[PBEsol] cubic TiRh7 (Fm-3m): unit cell volume (Z = 4) = 434.9 Å³
[HSE06] monoclinic NaIO4 (P21/c): unit cell volume (12 atoms) = 153.4 Å³
[GFN1-xTB (tight binding)] monoclinic ZrSe2 (P21/c): unit cell volume = 279.5 Å³, number of atoms in the cell = 12, volume per atom = 23.29 Å³
[r²SCAN] orthorhombic CoIr3 (Pmmn): unit cell volume = 108.2 Å³, number of formula units Z = 2
[r²SCAN] Ca2CuO3 (Immm): unit cell volume (Z = 2) = 148.7 Å³
[MS-PBEl] Ti2PdNiZn2In2 (P-4m2): unit cell volume = 126.2 Å³, number of formula units Z = 1, volume per atom = 15.78 Å³
[PBEsol] NbIn3N4 (Pm-3m): unit cell volume = 97.96 Å³, number of formula units Z = 1
[optB86b-vdW] trigonal SbSe (P-3m1): unit cell volume = 334.0 Å³, number of atoms in the cell = 12
[AM05] ZrV2C2 (R-3m): unit cell volume (hexagonal axes) = 173.6 Å³, number of formula units Z = 3, volume per atom = 11.58 Å³
[PET-OMat-S (machine-learned potential)] cubic Na2ZrBr6 (Fm-3m): unit cell volume (Z = 4) = 1205 Å³, volume per atom = 33.48 Å³
[r2SCAN+rVV10] tetragonal PdSe (P42/m): unit cell volume = 316.5 Å³, number of formula units Z = 8, volume per atom = 19.78 Å³
[PET-OMat-S (machine-learned potential)] Fe2Ni (Cmme): unit cell volume (Z = 4) = 136.0 Å³
[PBEsol] Ag2In2GeO6 (C2/m): unit cell volume = 320.5 Å³, number of atoms in the cell = 22, volume per atom = 14.57 Å³
[r2SCAN-L] tetragonal Zn2InSn2 (I4/mmm): unit cell volume = 242.2 Å³, number of atoms in the cell = 10
[r2SCAN+U+rVV10] monoclinic Cu2Ti5O12 (P21/c): unit cell volume (Z = 2) = 390.3 Å³
[r²SCAN] CuCdHgGaSe4 (I-4): unit cell volume = 405.9 Å³, number of formula units Z = 2
[PET-OMat-S (machine-learned potential)] CaF2-type FeSi2: unit cell volume = 157.6 Å³, number of atoms in the cell = 12, volume per atom = 13.13 Å³
[MACE-MPA-0 (machine-learned potential)] Ga2Al2N3P (Cmm2): unit cell volume (Z = 2) = 210.8 Å³, volume per atom = 13.18 Å³
[rev-vdW-DF2] trigonal Al3Se2S (P3m1): unit cell volume (12 atoms) = 287.3 Å³, volume per atom = 23.94 Å³
[MS2] rhombohedral ScGaO3 (R3c): unit cell volume (hexagonal axes) = 320.7 Å³, number of atoms in the cell = 30, volume per atom = 10.69 Å³
[HSE06] tetragonal CaHfNb2O8 (I-4m2): unit cell volume (24 atoms) = 326.7 Å³
[r²SCAN] tetragonal Hg3Zn3Se2S4 (P-4m2): unit cell volume (Z = 1) = 283.8 Å³
[rVV10] rhombohedral CaGe2Br6 (R-3m): unit cell volume (hexagonal axes) = 827.8 Å³, number of atoms in the cell = 27
[HSE06] monoclinic BaCaV2O7 (C2): unit cell volume (22 atoms) = 359.4 Å³